DFT results

r²SCAN+rVV10 run on Ge5Te3 (space group R-3m, No. 166) finished: unit cell volume (hexagonal axes, 48 atoms) = 1289 Å³, volume per atom = 26.86 Å³
optB88-vdW run on VMoS4 (vanadium molybdenum sulfide) (space group Pm, No. 6) finished: conventional cell volume (Z = 1) = 107.0 Å³, volume per atom = 17.83 Å³
BEEF-vdW run on Hf2ZrMoC4 (space group Pmmm) finished: unit cell volume (8 atoms) = 96.51 Å³, volume per atom = 12.06 Å³
r2SCAN run on intermetallic La2NiIrGa (space group P4/nmm, No. 129) finished: conventional cell volume (Z = 2) = 236.0 Å³
PET-OMat-S (machine-learned potential) run on La5Ag4Al (space group P4/mmm) finished: cell volume = 279.8 Å³, number of formula units Z = 1
LDA run on ZnIn3BiTe4 (zinc indium bismuth telluride) (space group P1, No. 1) finished: unit cell volume = 298.4 Å³, number of atoms in the cell = 9
PBEsol run on intermetallic LaNiZnGa2 (space group I-4m2, No. 119) finished: volume of the conventional unit cell = 180.2 Å³, number of atoms in the cell = 10
HSE12s run on intermetallic MoW2Co (space group Ama2, No. 40) (remark: doubtful) finished: unit cell volume (16 atoms) = 240.4 Å³, volume per atom = 15.02 Å³